Calculations on YbMgSn (space group #189) with r²SCAN + SOC (remark: The undoped crystal's own electrons and holes change the coefficient by 10 μV/K or more up to 10²¹ per cm³ at 300 K, up to 10²¹ at 600 K and up to 10²¹ at 900 K, and the second set's often at heavier doping and lower temperature too. Those values, of which some even have their sign reversed, hang on the overlap, and on giving electrons and holes the same relaxation time. r2SCAN can close a real gap; The holes are so heavy that they may hop rather than move in bands, which the calculation assumes) yield a ratio of a-axis electrical conductivity to relaxation time at room temperature without doping of 19 ×10¹⁸ per Ω m s, a ratio of a-axis electrical conductivity to relaxation time at 600 K without doping of 49 ×10¹⁸ per Ω m s, a ratio of a-axis electrical conductivity to relaxation time at 900 K without doping of 75 ×10¹⁸ per Ω m s, an undoped conductivity σ along lattice vector c divided by scattering time τ at room temperature of 35 ×10¹⁸ per Ω m s, an undoped conductivity σ along lattice vector c divided by scattering time τ at 600 K of 100 ×10¹⁸ per Ω m s and an undoped conductivity σ along lattice vector c divided by scattering time τ at 900 K of 150 ×10¹⁸ per Ω m s.
With r²SCAN + SOC, we obtain for Ag6GeO4(SO4) (space group #141) (remark: The undoped crystal's own electrons and holes change the coefficient by 10 μV/K or more up to 10²⁰ per cm³ at 300 K, up to 10²⁰ at 600 K and up to 10²¹ at 900 K, and the second set's often at heavier doping and lower temperature too. Those values, of which some even have their sign reversed, hang on the gap, and on giving electrons and holes the same relaxation time. r2SCAN can close a real gap. HSE06 gives these bands a gap of 0.78 eV) an undoped electrical conductivity over relaxation time at room temperature of 1.2 ×10¹⁸ per Ω m s, an undoped electrical conductivity over relaxation time at 600 K of 3.2 ×10¹⁸ per Ω m s and an undoped electrical conductivity over relaxation time at 900 K of 5.7 ×10¹⁸ per Ω m s.
Calculations on NdZnSbO (space group #129) with DFT-HSE06 yield a ratio of a-axis electrical conductivity to relaxation time at 600 K without doping of 0.0058 ×10¹⁸ per Ω m s, a ratio of a-axis electrical conductivity to relaxation time at 900 K without doping of 0.14 ×10¹⁸ per Ω m s, an undoped conductivity σ along lattice vector c divided by scattering time τ at 600 K of 0.00043 ×10¹⁸ per Ω m s and an undoped conductivity σ along lattice vector c divided by scattering time τ at 900 K of 0.0090 ×10¹⁸ per Ω m s.
Calculations on Cu2MgO4 (space group #88) with r²SCAN + SOC (remark: The undoped crystal's own electrons and holes change the coefficient by 10 μV/K or more up to 10¹⁸ per cm³ at 600 K and up to 10¹⁹ at 900 K, and the second set's often at heavier doping and lower temperature too. Those values, of which some even have their sign reversed, hang on the gap, and on giving electrons and holes the same relaxation time. r2SCAN usually makes a gap too narrow; The holes are so heavy that they may hop rather than move in bands, which the calculation assumes) yield a ratio of a-axis electrical conductivity to relaxation time at 600 K without doping of 0.0022 ×10¹⁸ per Ω m s, a ratio of a-axis electrical conductivity to relaxation time at 900 K without doping of 0.069 ×10¹⁸ per Ω m s, an undoped conductivity σ along lattice vector c divided by scattering time τ at 600 K of 0.0012 ×10¹⁸ per Ω m s and an undoped conductivity σ along lattice vector c divided by scattering time τ at 900 K of 0.041 ×10¹⁸ per Ω m s.